Simulation summary

monoclinic ZrSi2O6 (110) in C2/c by band alignment in G0W0 (on r²SCAN's bands) (remark: about 1.4 eV more on a face of like energy) → E_vac − E_VBM (G0W0, lowest-energy surface) 9.22 eV, electron affinity χ of the lowest-energy surface from G_0W_0 0.93 eV